## Pnnm Bi2O2S(021) on P63mc MgTe(10-10)
r2SCAN+rVV10 with HSE06 band edges results
valence offset (film less substrate): -0.23 eV

## ZnO (11−20)/Pb (111) interface
r2SCAN+rVV10 results
spacing: 2.50 Å

## In3AlAs4 (P-43m), conduction electrons
PBEsol on HSE06 bands results
drift mobility at 300 K: 9800 cm²/(V s)
weighted mobility at 300 K: 160 cm²/(V s)
diffusion coefficient at 300 K: 250 cm²/s
momentum relaxation time at 300 K: 390 fs
acoustic branches share of resistance to nearest 5 percent: 5
conductivity mass at 300 K: 0.069 m_e

## Au7Sn2Ge2 (C2/m)
DFT-r2SCAN results
field gradient Vzz (Sn): -5.72 ×10²¹ V/m²
field gradient's asymmetry (Sn): 0.74
field gradient Vzz (Ge): 5.96 ×10²¹ V/m²
field gradient's asymmetry (Ge): 0.62
quadrupole coupling size (Ge): 28.3 MHz
highest NQR line (Ge): 4.56 MHz

## Zn2CoTeO6 (C2/c)
r2SCAN+U results
bulk modulus: 154 GPa

## Zr2TiIr9 (P4/mmm)
DFT-r2SCAN results
shear modulus: 168 GPa
Young's modulus: 425 GPa
Poisson ratio: 0.26
density: 18 g/cm³
hydrostatic bulk modulus: 299 GPa
universal anisotropy index: 0.55

## Ba2GeO4 (Pnma), at 600 K
DFT-r2SCAN results
cubic forces at classical thermal displacements percent of harmonic: 25
four phonon percent of heat carrying phonons scattering: 14
tunnelling percent of conductivity: 36

## Zr5Rh4Pd (P4/mmm)
DFT-r2SCAN results
states at the Fermi level: 0.84 per eV per atom

## MgHg2Te3 (Cmc2_1), tellurium vacancy (V_{Te}), site 8b at 0.16 0.33 0.87
r2SCAN+rVV10 with HSE06 band edges results
remark: further charges may be stable
transition level above valence band (+2/0): 0.39 eV
transition level below conduction band (+2/0): 0.73 eV

## TlAuBr2Cl2 (C2/c)
DFT-HSE06 results
calculated band gap: 2.38 eV

## La3Ga5NbO14 (C2)
DFT-r2SCAN results
magnetic moment: 0.04 μB/atom

## Ba2SiS4 (Ama2)
r2SCAN+rVV10 results
electron mass (along a): 0.91 m_e
electron mass (along b): 0.97 m_e
electron mass (along c): 1.1 m_e

## Y3InSe6 (Cmc21), (131) surface
r2SCAN+rVV10 results
surface energy: 0.69 J/m2

## Sr3Au4 (Immm)
DFT-r2SCAN results
unscreened plasma energy of free electrons: 4.04 eV
least unscreened plasma energy over polarisations: 3.74 eV
lowest plasmon: 7.72 eV
plasmonic quality −ε1/ε2 at 633 nm: 0.12
sunlight absorbed by an opaque piece: 48 %
daylight through a 10 nm film: 36 %

## SrWO4 (R-3m)
DFT-r2SCAN results
lowest optical phonon at the zone centre (negative if imaginary): -220.8 cm⁻¹
mean electronic relative permittivity: 6.647
long-wavelength refractive index (mean over directions): 2.578
birefringence (extraordinary less ordinary index): -0.540
experimental value: SrWO4 (I41/a): refractive index 1.8719 (at 589 nm, along c)

## Zr10C9 (C2/c)
DFT-r2SCAN results
magnetic moment: 0.00 μB/atom